First-principles data

We ran DFT (r2SCAN) on Ba₃Pd₄Al₂ [C2/m, No. 12] and found that its cell volume (18 atoms) is 465.8 Å³.